First-principles data

Formula & Space group & System & Method & Result \\
\hline
orthorhombic FeSbO4 (ferric antimonate) & Cmmm, no. 65 & T = 600 K & r2SCAN+U & median speed (heat carriers along the worst direction) 2.7 km/s; median lifetime (heat carriers along the worst direction) 5.6 ps \\
monoclinic Ba4GeI4 & C2/m, no. 12 & T = 300 K & r2SCAN+rVV10 & median speed (heat carriers along the best direction) 1.0 km/s; median lifetime (heat carriers along the best direction) 10 ps \\
Bi2MnTe4 & R-3m & at 300 K & r2SCAN+rVV10 & median speed (heat carriers along the best direction) 1.0 km/s; median lifetime (heat carriers along the best direction) 11 ps \\
monoclinic AgScW2O8 & C2/c, no. 15 & T = 300 K & r2SCAN & median speed (heat carriers along the worst direction) 1.8 km/s; median lifetime (heat carriers along the worst direction) 11 ps \\
monoclinic Sc2Te3 (scandium sesquitelluride) & P2_1/m, no. 11 & T = 300 K & r2SCAN+rVV10 & median speed (heat carriers along the worst direction) 1.2 km/s; median lifetime (heat carriers along the worst direction) 35 ps \\
orthorhombic Ge2S3 & Pnma, no. 62 & T = 300 K & r2SCAN+rVV10 & median speed (heat carriers along the worst direction) 1.3 km/s; median lifetime (heat carriers along the worst direction) 21 ps \\
monoclinic InSbSe & Pm, no. 6 & T = 300 K & r2SCAN+rVV10 & median speed (heat carriers along the best direction) 1.2 km/s; median lifetime (heat carriers along the best direction) 26 ps \\
orthorhombic MnSbO4 & Cmmm, no. 65 & T = 300 K & r2SCAN+U & median speed (heat carriers along the best direction) 4.3 km/s; median lifetime (heat carriers along the best direction) 10 ps \\
NaCuC2 & P4/mmm & at 300 K & r2SCAN & median speed (heat carriers along the worst direction) 1.6 km/s; median lifetime (heat carriers along the worst direction) 9.3 ps \\
monoclinic Bi2AsS2 & C2/m, no. 12 & T = 300 K & r2SCAN+rVV10 & median speed (heat carriers along the best direction) 1.3 km/s; median lifetime (heat carriers along the best direction) 13 ps \\
trigonal AlAsO4 (aluminum orthoarsenate) & P3_121, no. 152 & T = 300 K & r2SCAN & median speed (heat carriers along the best direction) 2.4 km/s; median lifetime (heat carriers along the best direction) 12 ps \\
rhombohedral BiSbTe2S & R3m, no. 160 & T = 300 K & r2SCAN+rVV10 & median speed (heat carriers along the best direction) 1.2 km/s; median lifetime (heat carriers along the best direction) 12 ps \\
kieserite-type CoSeO4·H2O & - & T = 300 K & r2SCAN+U & median speed (heat carriers) 2.4 km/s \\
orthorhombic CaCu2O4 & Pmna, no. 53 & T = 600 K & r2SCAN & median speed (heat carriers along the worst direction) 2.1 km/s; median lifetime (heat carriers along the worst direction) 6.0 ps \\
orthorhombic FeS (iron monosulfide) & Cmme, no. 67 & T = 600 K & r2SCAN+rVV10 & median speed (heat carriers along the best direction) 3.1 km/s; median lifetime (heat carriers along the best direction) 7.9 ps \\
orthorhombic Ca3InP3 & Pnma, no. 62 & T = 300 K & r2SCAN & median speed (heat carriers along the worst direction) 1.8 km/s; median lifetime (heat carriers along the worst direction) 13 ps \\
cubic La3Cu3Bi4 & I-43d, no. 220 & T = 600 K & r2SCAN+rVV10 & median speed (heat carriers) 2.0 km/s \\
rhombohedral BTe & R-3m, no. 166 & T = 300 K & r2SCAN+rVV10 & median speed (heat carriers along the worst direction) 1.4 km/s; median lifetime (heat carriers along the worst direction) 190 ps \\
orthorhombic Sr3In2As4 & Pnnm, no. 58 & T = 300 K & r2SCAN+rVV10 & median speed (heat carriers along the worst direction) 1.4 km/s; median lifetime (heat carriers along the worst direction) 13 ps \\
trigonal Sr2ZnCoO2Se2 & P3m1, no. 156 & T = 300 K & r2SCAN & median speed (heat carriers along the best direction) 1.5 km/s; median lifetime (heat carriers along the best direction) 9.0 ps \\
cubic NiPt(CN)6 (nickel(II) hexacyanoplatinate(IV)) & Fm-3m, no. 225 & T = 300 K & r2SCAN & median speed (heat carriers) 3.6 km/s \\
monoclinic Sr2BN2I & P2_1/m, no. 11 & T = 300 K & r2SCAN & median speed (heat carriers along the worst direction) 1.1 km/s; median lifetime (heat carriers along the worst direction) 12 ps \\
beta-silver vanadium trioxide & Cm, no. 8 & T = 300 K & r2SCAN & median speed (heat carriers along the worst direction) 1.7 km/s; median lifetime (heat carriers along the worst direction) 4.6 ps \\
CaPtGeO6 & P-31c & at 300 K & r2SCAN & median speed (heat carriers along the best direction) 2.4 km/s; median lifetime (heat carriers along the best direction) 12 ps \\
trigonal BaSi4O9 & P321, no. 150 & T = 300 K & r2SCAN & median speed (heat carriers along the best direction) 2.4 km/s; median lifetime (heat carriers along the best direction) 5.5 ps \\
SnSe & P21/m & at 300 K & r2SCAN+rVV10 & median speed (heat carriers along the worst direction) 1.1 km/s; median lifetime (heat carriers along the worst direction) 8.5 ps \\
Li3VO4·6H2O & R3 & at 300 K & r2SCAN & median speed (heat carriers) 2.8 km/s \\
orthorhombic Bi2NiO6 & Pnnm, no. 58 & T = 300 K & r2SCAN+U & median speed (heat carriers along the worst direction) 1.8 km/s; median lifetime (heat carriers along the worst direction) 32 ps \\